Within r2SCAN meta-GGA, YNi12 [I4/mmm] is found to have a unit cell volume (26 atoms) of 307.6 Å³ and a volume per atom of 11.83 Å³.
Ga7As4Sb3 [R3m] was studied in MACE-MPA-0 (machine-learned potential), where its volume of the unit cell (hexagonal axes, Z = 3) equals 1106 Å³ and its volume per atom equals 26.33 Å³.